First-principles data

With DFT-PBEsol, we obtain for CuIn2PSe2 in I-4m2 (temperature: 300) (remark: without scattering by electrons) a lattice thermal conductivity in its best direction at 300 K by the Boltzmann equation in PBEsol of 11.54 W/(m K), a mean lattice thermal conductivity with one isotope of each element at 300 K by the Boltzmann equation in PBEsol of 10.80 W/(m K), a lattice thermal conductivity along a at 300 K by the Boltzmann equation in PBEsol of 11.54 W/(m K), a lattice thermal conductivity along b at 300 K by the Boltzmann equation in PBEsol of 11.54 W/(m K) and a lattice thermal conductivity along c at 300 K by the Boltzmann equation in PBEsol of 9.10 W/(m K).